Calculated properties

We ran r2SCAN with HSE06's shift on a-Hf0.71Ta0.29O2.145 (remark: a learned potential made the glass) and found that its calculated optical gap E_opt from Tauc extrapolation is 4.928 eV and its n(633 nm) is 2.113.